- L12 Ru3Nb [#221]: r²SCAN+rVV10 cell volume V (4 atoms) 57.81 Å³
- TaK3SeTe3 [#160]: MACE-MPA-0 (machine-learned potential) cell volume V (hexagonal axes, 24 atoms) 952.2 Å³